| Crystal | Symmetry | Theory | Remark | Single-crystal elastic constant C13 [GPa] | Single-crystal elastic constant C33 [GPa] | Single-crystal elastic constant C44 [GPa] | Maximum local spin moment [μ_B] | Hill-averaged Poisson ratio | Longitudinal sound speed in the polycrystalline material [km s⁻¹] |
|---|---|---|---|---|---|---|---|---|---|
| rhombohedral Gd2Ru3Pt | R-3m, No. 166 | r2SCAN | doubtful | 101.6 | 253.4 | 60.89 | 7.256 | 0.370 | 4.229 |